formula	symmetry	functional	result
Co3F5O	P-1	r2SCAN+U	electrons per atom (filled shells, Co 3d) 7.0; band centre from the valence band top (filled shells, Co 3d) -3.05 eV; electrons per atom (filled shells, O 2p) 5.0; band centre from the valence band top (filled shells, O 2p) -2.89 eV; electrons per atom (filled shells, F 2p) 5.7; band centre from the valence band top (filled shells, F 2p) -4.46 eV
ordered Mg2In2.5Ga0.5	P-1	r²SCAN	electrons per atom (filled shells, Ga 4p) 2.4; band centre from the Fermi level (filled shells, Ga 4p) -3.06 eV
AgF6Mg2Tl	Fm-3m	r²SCAN	electrons per atom (filled shells, F 2p) 5.8; band centre from the valence band top (filled shells, F 2p) -3.74 eV
CaCu2S2	Pnma	r²SCAN	electrons per atom (filled shells, Cu 3d) 9.8; band centre from the valence band top (filled shells, Cu 3d) -2.61 eV; electrons per atom (filled shells, S 3p) 5.2; band centre from the valence band top (filled shells, S 3p) -4.35 eV